| Crystal | Method | Remark | Result |
|---|---|---|---|
| BaSnO3–SrZrO3 heterointerface on Ba0.5Pb0.5SnO3(001) | a dielectric-dependent hybrid + SOC | - | ΔE_v (BaSnO3 relative to SrZrO3) -0.0340 eV; calculated band gap of BaSnO3 3.18 eV; calculated band gap of SrZrO3 5.93 eV |
| PbZrxTi1−xO3 (x = 0.5)–BaxPb1−xTiO3 (x = 0.5) heterointerface on PbZr0.5Ti0.5O3(001) | a dielectric-dependent hybrid + SOC | - | ΔE_v (PbZr0.5Ti0.5O3 relative to Ba0.5Pb0.5TiO3) 0.202 eV; calculated band gap of PbZr0.5Ti0.5O3 3.160 eV; calculated band gap of Ba0.5Pb0.5TiO3 2.629 eV |
| β-AlInxGa1−xO3 (x = 0.25)–β-(AlxGa1−x)2O3 (x = 0.375) heterointerface on β-AlIn0.25Ga0.75O3(−201) | a dielectric-dependent hybrid + SOC | this method failed a lab check: barrier for holes | ΔE_v (β-AlIn0.25Ga0.75O3 relative to β-Al0.75Ga1.25O3) 0.076 eV |
| La0.5Bi0.5Ga0.5Sc0.5O3/KTaO3 on BaTiO3(001) | a dielectric-dependent hybrid + SOC | - | ΔE_v (La0.5Bi0.5Ga0.5Sc0.5O3 relative to KTaO3) 0.934 eV; calculated band gap of La0.5Bi0.5Ga0.5Sc0.5O3 3.845 eV; calculated band gap of KTaO3 3.768 eV |
| KNbO3–LaAlxSc1−xO3 (x = 0.25) heterointerface on SrTiO3(001) | a dielectric-dependent hybrid + SOC | - | ΔE_v (KNbO3 relative to LaAl0.25Sc0.75O3) -0.121 eV; calculated band gap of KNbO3 2.98 eV; calculated band gap of LaAl0.25Sc0.75O3 6.29 eV |
| LaxY1−xAlO3 (x = 0.5)–AgTaxSb1−xO3 (x = 0.25) heterointerface on La0.5Y0.5Al0.25Ga0.75O3(001) | a dielectric-dependent hybrid + SOC | - | ΔE_v (La0.5Y0.5AlO3 relative to AgTa0.25Sb0.75O3) -0.522 eV; calculated band gap of La0.5Y0.5AlO3 6.570 eV; calculated band gap of AgTa0.25Sb0.75O3 2.419 eV |
| LaScO3–NaxAg1−xNbO3 (x = 0.5) heterointerface on KNbO3(001) | a dielectric-dependent hybrid + SOC | - | ΔE_v (LaScO3 relative to Na0.5Ag0.5NbO3) -0.532 eV; calculated band gap of LaScO3 6.197 eV; calculated band gap of Na0.5Ag0.5NbO3 2.596 eV |
| SrHfO3/Ba0.5Ca0.5Zr0.25Ti0.75O3 on Ca0.5Pb0.5SnO3(001) | a dielectric-dependent hybrid + SOC | - | ΔE_v (SrHfO3 relative to Ba0.5Ca0.5Zr0.25Ti0.75O3) -0.461 eV; calculated band gap of SrHfO3 6.308 eV; calculated band gap of Ba0.5Ca0.5Zr0.25Ti0.75O3 3.558 eV |
| LaGaxY1−xO3 (x = 0.25)–SrHfO3 heterointerface on BaHf0.25Ti0.75O3(001) | a dielectric-dependent hybrid + SOC | - | ΔE_v (LaGa0.25Y0.75O3 relative to SrHfO3) 0.466 eV; calculated band gap of LaGa0.25Y0.75O3 6.407 eV; calculated band gap of SrHfO3 6.378 eV |
| β-AlxIn1−xGaO3 (x = 0.75)–β-(InxGa1−x)2O3 (x = 0.125) heterointerface on β-Al0.75In0.25GaO3(010) | a dielectric-dependent hybrid + SOC | this method failed a lab check: barrier for holes | ΔE_v (β-Al0.75In0.25GaO3 relative to β-In0.25Ga1.75O3) 0.030 eV |
| Ge–ZnS0.125Se0.8125Te0.0625 heterointerface on Ge(110) | HSE06 + SOC | - | ΔE_v (Ge relative to ZnS0.125Se0.8125Te0.0625) 1.45 eV; calculated band gap of Ge 0.716 eV; calculated band gap of ZnS0.125Se0.8125Te0.0625 2.20 eV |
| InAs1−xPx (x = 0.625)–AlP1−xSbx (x = 0.5625) heterointerface on InP(001) | HSE06 + SOC | - | ΔE_v (InAs0.375P0.625 relative to AlP0.4375Sb0.5625) -0.173 eV; calculated band gap of InAs0.375P0.625 0.956 eV; calculated band gap of AlP0.4375Sb0.5625 1.367 eV |
| ZnTe–AlxGa1−xSb (x = 0.6875) heterointerface on GaSb(110) | HSE06 + SOC | - | ΔE_v (ZnTe relative to Al0.6875Ga0.3125Sb) -0.568 eV; calculated band gap of ZnTe 1.953 eV; calculated band gap of Al0.6875Ga0.3125Sb 1.320 eV |
| K0.5Ag0.5Nb0.75Sb0.25O3–CaTiO3 heterointerface on SrTiO3(001) | a dielectric-dependent hybrid + SOC | - | ΔE_v (K0.5Ag0.5Nb0.75Sb0.25O3 relative to CaTiO3) 0.426 eV; calculated band gap of K0.5Ag0.5Nb0.75Sb0.25O3 2.857 eV; calculated band gap of CaTiO3 3.834 eV |
| In0.875Ga0.125As0.25P0.75–In0.25Al0.75P0.625Sb0.375 heterointerface on InP(001) | HSE06 + SOC | - | ΔE_v (In0.875Ga0.125As0.25P0.75 relative to In0.25Al0.75P0.625Sb0.375) -0.302 eV; calculated band gap of In0.875Ga0.125As0.25P0.75 1.134 eV; calculated band gap of In0.25Al0.75P0.625Sb0.375 1.330 eV |
| BaHfxGe1−xO3 (x = 0.5)–Ba0.5Pb0.5Sn0.5Ti0.5O3 heterointerface on Ba0.5Pb0.5Sn0.5Ti0.5O3(001) | a dielectric-dependent hybrid + SOC | - | ΔE_v (BaHf0.5Ge0.5O3 relative to Ba0.5Pb0.5Sn0.5Ti0.5O3) -0.682 eV; calculated band gap of BaHf0.5Ge0.5O3 6.33 eV; calculated band gap of Ba0.5Pb0.5Sn0.5Ti0.5O3 4.09 eV |